{"formula": "CoSeO3·H2O", "sg": "P21/c", "xc": "derived from the RPA on the spins' coupling (on r2SCAN+U's orbitals)", "EFM − E_AFM for the lowest antiparallel configuration (RPA) [meV per magnetic atom]": 7}